DFT results

When NbZrCGe [P-6m2] is calculated with r2SCAN, the calculated density is 7.264 g/cm^3, the mean nearest-neighbor separation is 2.389 angstrom, the lattice parameter along the a axis is 3.289 angstrom, the lattice parameter c is 13.12 angstrom and the mean distance between the niobium site and the 3 closest atoms is 2.235 angstrom.
We ran r2SCAN on CaLa$_2$Sn [P4/mmm] and found that its incompressibility is 39 GPa.
We ran r2SCAN on orthorhombic zirconium molybdate and found that its lowest optical phonon frequency at Γ (imaginary shown as negative) is 31.44 1/cm, its average high-frequency dielectric constant is 3.462 and its mean long-wavelength refractive index is 1.861.
We ran r2SCAN on K$_3$Na$_4$Si$_3$(BF$_4$)F$_{18}$ [Imm2] and found that its maximum electronic contribution to the Pockels coefficient is 0.15 pm/V.
When Hf$_3$TaC [Pm-3m] is calculated with SevenNet-l3i5 (machine-learned potential), the lowest optical phonon frequency at Γ (imaginary shown as negative) is 54.00 1/cm.
We ran r2SCAN on Ta$_2$Ni$_2$Au [P4/mbm] and found that its calculated electronic band gap E$_g$ with SOC included is 0.00 eV.
When MgGa$_2$Br$_8$ [C2/m] is calculated with r2SCAN+SOC, the spin-orbit-induced spin splitting in the valence band is 0.00 meV, the spin-splitting parameter α of the valence band is 0.00 eV Å, the SOC-induced conduction-band spin splitting is 0.00 meV and the conduction-band spin-splitting coefficient α is 0.00 eV Å.
We ran r2SCAN with HSE06 band edges on Mg on Y's site in zircon-type YAsO4 [I41/amd] (in the growth that favours it most) (remark: further charges may be stable) and found that its defect formation energy of the 0 charge state for E$_F$ at the valence band edge is 2.54 eV and its defect formation energy of the -1 charge state for E$_F$ at the valence band edge is 4.04 eV.